compound  space group  theory  remark  result
BiRhTe  Pmn21, No. 31  r2SCAN meta-GGA  -  elastic constant (C11) 149 GPa; elastic constant (C12) 82.8 GPa; elastic constant (C13) 54.9 GPa; elastic constant (C22) 143 GPa; elastic constant (C23) 64.4 GPa; elastic constant (C33) 198 GPa
Ca2Cu2HfS5  C2/m, No. 12  r2SCAN meta-GGA  -  elastic constant (C44) 27.5 GPa; elastic constant (C55) 26.6 GPa; elastic constant (C66) 43.9 GPa; elastic constant (C15) -0.1 GPa; elastic constant (C25) 0.8 GPa; elastic constant (C35) -12.6 GPa
Ti2Pd3  Cmcm, No. 63  r2SCAN meta-GGA  -  elastic constant (C44) 12.7 GPa; elastic constant (C55) 55.2 GPa; elastic constant (C66) 45.0 GPa
BaAlSn  P-6m2, No. 187  r2SCAN meta-GGA  -  elastic constant (C11) 93.3 GPa; elastic constant (C12) 33.1 GPa; elastic constant (C13) 18.5 GPa; elastic constant (C33) 59.7 GPa; elastic constant (C44) 28.2 GPa
SrBi2O4  I41  r2SCAN meta-GGA  -  elastic constant (C11) 70.8 GPa; elastic constant (C12) 31.7 GPa; elastic constant (C13) 44.2 GPa; elastic constant (C33) 104 GPa; elastic constant (C44) 9.4 GPa; elastic constant (C66) 26.4 GPa
La2Ni16Al  R3m, No. 160  r2SCAN meta-GGA  -  elastic constant (C11) 254 GPa; elastic constant (C12) 113 GPa; elastic constant (C13) 92.2 GPa; elastic constant (C33) 281 GPa; elastic constant (C44) 64.3 GPa; elastic constant (C14) -3.9 GPa
Nb3AsP6O24  R3, No. 146  r2SCAN meta-GGA  -  elastic constant (C11) 101 GPa; elastic constant (C12) 31.7 GPa; elastic constant (C13) 36.2 GPa; elastic constant (C33) 69.1 GPa; elastic constant (C44) 43.4 GPa; elastic constant (C14) -10.3 GPa
NbMoNi6  Pmm2, No. 25  r2SCAN meta-GGA  -  elastic constant (C44) 95.9 GPa; elastic constant (C55) 71.6 GPa; elastic constant (C66) 60.7 GPa
BaIr2Si2  P21/c  r2SCAN meta-GGA  -  elastic constant (C44) 58.8 GPa; elastic constant (C55) 62.1 GPa; elastic constant (C66) 66.4 GPa; elastic constant (C15) 8.9 GPa; elastic constant (C25) -7.7 GPa; elastic constant (C35) 7.7 GPa
Pd3CuIn2  P4/mmm, No. 123  r2SCAN meta-GGA  -  elastic constant (C11) 147 GPa; elastic constant (C12) 143 GPa; elastic constant (C13) 142 GPa; elastic constant (C33) 165 GPa; elastic constant (C44) 63.5 GPa; elastic constant (C66) 75.1 GPa
LaY2Pd2  P4/mbm  r2SCAN meta-GGA  elastically unstable  elastic constant (C11) 56.0 GPa; elastic constant (C12) 98.8 GPa; elastic constant (C13) 58.8 GPa; elastic constant (C33) 75.1 GPa; elastic constant (C44) 19.0 GPa; elastic constant (C66) 6.5 GPa
Sc6InAl5  Immm, No. 71  r2SCAN meta-GGA  -  elastic constant (C11) 176 GPa; elastic constant (C12) 73.0 GPa; elastic constant (C13) -7.9 GPa; elastic constant (C22) 94.3 GPa; elastic constant (C23) 72.5 GPa; elastic constant (C33) 175 GPa